First-principles data

## Ba₅CmO₆ (space group C2/m)
r²SCAN results
formation energy with spin-orbit coupling: -2.791 eV/atom
states at Fermi level with spin-orbit coupling: 0.18 per eV per atom